Computed values

Ni2MgO3 (space group P-3m1)
functional: r2SCAN meta-GGA
cell volume (6 atoms): 54.66 Å³

Au2LaSi2 (space group I4/mmm)
functional: HSEsol
cell volume (10 atoms): 189.8 Å³

RhIr2CoY2 (space group C2/m)
functional: DFT-LDA
cell volume (12 atoms): 195.7 Å³
volume per atom: 16.31 Å³

TaRuBa2O6 (space group Fm-3m)
functional: r2SCAN meta-GGA
cell volume: 534.8 Å³
number of atoms in the cell: 40

C15 Ru2Pu
functional: GGA-PBE
cell volume: 424.1 Å³
number of atoms in the cell: 24

La4As3F (space group Cmmm)
functional: r2SCAN+rVV10
cell volume (16 atoms): 432.5 Å³
volume per atom: 27.03 Å³

SnHgNa2 (space group F-43m)
functional: PET-MAD-S 1.6 (machine-learned potential)
cell volume (16 atoms): 378.6 Å³

Au2Pt (space group P-3m1)
functional: r2SCAN+SOC
cell volume (Z = 1): 49.74 Å³

Zr3Si (space group Pmmn)
functional: GGA-PBEsol
cell volume (Z = 2): 155.2 Å³
volume per atom: 19.40 Å³

A15 triniobium aluminide
functional: DFT-LDA
cell volume: 133.3 Å³
number of formula units Z: 2

CoBiBa2O5 (space group P21)
functional: r2SCAN+U
cell volume (18 atoms): 303.8 Å³
volume per atom: 16.88 Å³

hafnium(III) nitride (HfN) (space group P63/mmc)
functional: r2SCAN meta-GGA
cell volume (Z = 2): 46.44 Å³
volume per atom: 11.61 Å³

AlSc2Y3N6 (space group Pmm2)
functional: HSE06 hybrid DFT
cell volume (Z = 1): 150.2 Å³

CdSrO2 (space group R-3m)
functional: r2SCAN meta-GGA
cell volume (hexagonal axes): 178.2 Å³
number of atoms in the cell: 12

body-centered cubic elemental ruthenium
functional: LAK
cell volume: 29.14 Å³
number of atoms in the cell: 2

caesium bismuth bromide perovskite
functional: r2SCAN meta-GGA
cell volume (Z = 1): 555.8 Å³

W3SiP2 (space group P-62m)
functional: r2SCAN meta-GGA
cell volume (6 atoms): 87.84 Å³
volume per atom: 14.64 Å³

Ga7Pt2Si (space group P-4m2)
functional: r2SCAN meta-GGA
cell volume (Z = 1): 176.1 Å³

Cd2GeSiAs2P2 (space group P1)
functional: r2SCAN meta-GGA
cell volume: 185.0 Å³
number of atoms in the cell: 8

full-Heusler AuBa2Sb
functional: PET-OMAD-S (machine-learned potential)
cell volume (Z = 4): 537.3 Å³
volume per atom: 33.58 Å³

Nb2YK2CsO8 (space group P3m1)
functional: r2SCAN meta-GGA
cell volume (Z = 1): 263.2 Å³
volume per atom: 18.80 Å³

β-ZnPrPO
functional: r2SCAN meta-GGA
cell volume (hexagonal axes): 435.4 Å³
number of formula units Z: 6

In2MgSiP4 (space group I-42m)
functional: r2SCAN meta-GGA
cell volume: 371.8 Å³
number of atoms in the cell: 16
volume per atom: 23.24 Å³

NbYSrBaO6 (space group I-4)
functional: HSE06 hybrid DFT
cell volume: 289.5 Å³
number of atoms in the cell: 20
volume per atom: 14.48 Å³

strontium metavanadate (SrV2O6) (space group C2/m)
functional: CHGNet 0.3.0+D3(BJ) (machine-learned potential)
cell volume: 237.3 Å³
number of atoms in the cell: 18

NbTiSn2Se8 (space group C2/m)
functional: PET-OMat-S (machine-learned potential)
cell volume (24 atoms): 634.9 Å³

D022 titanium trialuminide (space group I4/mmm)
functional: r2SCAN meta-GGA
cell volume: 125.2 Å³
number of atoms in the cell: 8
volume per atom: 15.65 Å³

Pd6TeSe7 (space group Cm)
functional: rVV10
cell volume: 592.6 Å³
number of atoms in the cell: 28
volume per atom: 21.16 Å³

potassium pyrosulphate (K2S2O7) (space group C2/c)
functional: r2SCAN meta-GGA
cell volume: 654.3 Å³
number of atoms in the cell: 44

Cu2ZnGe2 (space group R-3m)
functional: r2SCAN meta-GGA
cell volume (hexagonal axes): 1973 Å³
number of atoms in the cell: 120

Cd4SSe2Te (space group P2/m)
functional: HISS
cell volume: 186.8 Å³
number of atoms in the cell: 8

Ir2Co3PtFe2 (space group Pmmm)
functional: GGA-PBEsol
cell volume: 96.43 Å³
number of formula units Z: 1
volume per atom: 12.05 Å³